DFT results

La4Pd2Ag5 (P2/m, no. 10), (100) surface plane, film thickness 14.8 Å
functional: HISS
remark: doubtful: it includes the strain energy of another functional's geometry
γ_surf: 0.8 J/m2

La2Pd3GeSi4 (P-4m2)
functional: DFT (r2SCAN)
real dielectric function ε_1(633 nm): -0.89
dielectric loss factor ε″ at 633 nm wavelength: 18